{"formula": "Hf2SnS4TeSe", "sg": "Cm", "case": "strained +2.25% in shear between [100] and [010]", "xc": "HSE06+D3(BJ)", "shear stress τ [GPa]": 0.364}
{"formula": "CaHgCl2", "sg": "R-3m", "case": "+1.12% shear strain between [0001] and [11-20]", "xc": "PET-OMat-S (machine-learned potential)", "remark": "doubtful: it relaxed to a cell whose proportions differ from the given one's by over 8%", "shear stress τ [GPa]": -0.003}